Computed values

r2SCAN+rVV10 predicts that monoclinic C16H18 [P21/c] has a m_h at 16° to [100] of 2.6 m_e, a hole effective mass at 16° from the normal to the ab plane of 8.3 m_e and a b-axis hole mass m_h,b of 22 m_e. r2SCAN+U predicts that Na10Co4O9 [P-1] has an effective mass of holes at 2° to the b-axis of 48 m_e. r2SCAN meta-GGA predicts that rhombohedral LiScSe2 [R-3m] has an effective mass of holes in the a–b plane of 0.42 m_e and an effective hole mass along the crystallographic c axis of 2.4 m_e. r2SCAN meta-GGA gives rhombohedral Na3Rh3SnO8 [R-3m] an effective mass of holes in the a–b plane of 2.4 m_e and an effective hole mass along the crystallographic c axis of 6.8 m_e. r2SCAN+rVV10 predicts that MgGa2Te4 [I-4] has an effective mass of holes in the a–b plane of 0.83 m_e and an effective hole mass along the crystallographic c axis of 0.80 m_e. r2SCAN+rVV10 gives C15H12BrClN2O3 [Cc] a b-axis hole mass m_h,b of 18 m_e and a hole mass m_h at 2 degrees from [101] of 21 m_e. r2SCAN+rVV10 predicts that triclinic C12H21NO [P-1] has a m_h at 2° to [100] of 6.6 m_e and a hole effective mass at 3° from the normal to the ab plane of 45 m_e. r2SCAN+U gives Ba2CoInO5 [P21] a b-axis hole mass m_h,b of 3.0 m_e, a m_h at 6° to [100] of 6.5 m_e and a hole effective mass at 6° from the normal to the ab plane of 34 m_e. r2SCAN meta-GGA gives orthorhombic Sr3TeO4I2 [Amm2] a b-axis hole mass m_h,b of 1.9 m_e, a hole effective mass along a of 3.5 m_e and an effective hole mass along the crystallographic c axis of 29 m_e. r2SCAN+rVV10 predicts that monoclinic CaHI2 [C2/m] has a hole effective mass at 5° from the normal to the bc plane of 1.3 m_e, a b-axis hole mass m_h,b of 2.4 m_e and an effective hole mass along a direction tilted 5° from the c axis of 2.5 m_e. r2SCAN meta-GGA predicts that orthorhombic Ba3NpN4 [Pmn21] has a hole effective mass along a of 0.42 m_e, an effective hole mass along the crystallographic c axis of 1.8 m_e and a b-axis hole mass m_h,b of 2.2 m_e. r2SCAN+rVV10 gives monoclinic Tl2PbI4 [C2/m] a hole effective mass at 4° from the normal to the ab plane of 0.34 m_e, a b-axis hole mass m_h,b of 0.38 m_e and a m_h at 4° to [100] of 1.0 m_e. r2SCAN meta-GGA gives orthorhombic Cs3NaRe6(CN)6S8 [Pmna] a b-axis hole mass m_h,b of 17 m_e, an effective hole mass along the crystallographic c axis of 33 m_e and a hole effective mass along a of 37 m_e. r2SCAN meta-GGA predicts that monoclinic Na2Li3AuO4 [C2/m] has a hole mass m_h at 2 degrees from [101] of 1.8 m_e, a b-axis hole mass m_h,b of 3.2 m_e and an effective hole mass m_h parallel to [10−1] of 7.7 m_e. r2SCAN+U+rVV10 predicts that Cs2CrCl6 [P63mc] has an effective mass of holes in the a–b plane of 5.2 m_e and an effective hole mass along the crystallographic c axis of 4.5 m_e. r2SCAN+rVV10 predicts that orthorhombic Ba3Sb4 [Fdd2] has a hole effective mass along a of 0.98 m_e, an effective hole mass along the crystallographic c axis of 1.3 m_e and a b-axis hole mass m_h,b of 5.0 m_e. r2SCAN+U+rVV10 predicts that NaMoCl6 [P42/m] has an effective mass of holes in the a–b plane of 15 m_e and an effective hole mass along the crystallographic c axis of 4.2 m_e. r2SCAN meta-GGA gives SrCaYBiO6 [P-1] a hole mass m_h at 19 degrees from [1−10] of 2.5 m_e, a hole effective mass at 19° from the normal to the ab plane of 4.0 m_e and a hole mass m_h at 3 degrees from [110] of 15 m_e. r2SCAN+U+rVV10 predicts that monoclinic molybdenum oxide trifluoride (MoOF3) [Cm] has an effective hole mass m_h parallel to [101] of 3.0 m_e. r2SCAN meta-GGA predicts that Rb2YF5 [Pnma] has a b-axis hole mass m_h,b of 12 m_e, an effective hole mass along the crystallographic c axis of 15 m_e and a hole effective mass along a of 28 m_e. r2SCAN meta-GGA predicts that monoclinic MnSn3S6 [P21/m] has an effective hole mass along a direction tilted 2° from the c axis of 2.5 m_e, a b-axis hole mass m_h,b of 2.7 m_e and a hole effective mass at 2° from the normal to the bc plane of 11 m_e. r2SCAN+U gives monoclinic NaLi2Fe(CO3)(PO4) [P21] a hole effective mass along a of 4.2 m_e. r2SCAN meta-GGA gives triclinic Ba3SrSi8O8N8 [P1] an effective mass of holes at 5° to the b-axis of 1.9 m_e and a m_h at 5° to [100] of 3.1 m_e. r2SCAN meta-GGA gives tetragonal BaCu2F8 [I-4] an effective hole mass along the crystallographic c axis of 29 m_e.